[DFT-LDA] Sn4HfS4Se6 (P3m1): unit-cell volume (Z = 1) = 348.1 Å³
[BEEF-vdW] Pb2V3TiGe2 (P3m1) (remark: doubtful): unit-cell volume (Z = 1) = 152.3 Å³
[r2SCAN meta-GGA] VNbTaN3 (P-6): unit-cell volume = 63.92 Å³, number of formula units Z = 1
[EAM (force field)] Fe8PtCo2 (C2/m): unit-cell volume (Z = 2) = 252.7 Å³, volume per atom = 11.49 Å³